DFT results

compound & space group & system & method & remark & result \\
\hline
IrCo2Al & P4/mmm & - & DFT-PBEsol & - & frequency of the lowest Γ-point optical mode (negative values denote imaginary frequencies) 155.0 cm^-1 \\
ZnAu₂Pd₂ & No. 139 & - & DFT-r2SCAN & - & incompressibility 161 GPa \\
Hg₃MgSe₄ & No. 215 & p-type transport & r2SCAN + spin-orbit coupling & The undoped crystal's own electrons and holes change the coefficient by 10 μV/K or more up to 10¹⁸ per cm³ at 300 K, up to 10¹⁹ at 600 K and up to 10²⁰ at 900 K, and the second set's often at heavier doping and lower temperature too. Those values, of which some even have their sign reversed, hang on the gap, and on giving electrons and holes the same relaxation time. r2SCAN usually makes a gap too narrow. HSE06 gives these bands a gap of 0.65 eV & maximum PF/τ at 300 K with a Seebeck coefficient of at least 100 μV/K in magnitude 7.5 ×10¹⁰ W/(m K² s) \\
Ca3MgSe4 & P4/mmm & electrons & r2SCAN + spin-orbit coupling & - & Seebeck coefficient at 900 K and a carrier concentration of 1e+18 cm⁻³ -591 uV/K; Seebeck coefficient at 900 K and a carrier concentration of 1e+19 cm⁻³ -394 uV/K; Seebeck coefficient at 900 K and a carrier concentration of 1e+20 cm⁻³ -208 uV/K; Seebeck coefficient at 900 K and a carrier concentration of 1e+21 cm⁻³ -83 uV/K \\